cubic CaPb3S4 (Pm-3m)
functional: rev-vdW-DF2
enthalpy of mixing ΔH_mix from the Fm-3m end members CaS and PbS: 23.75 meV atom⁻¹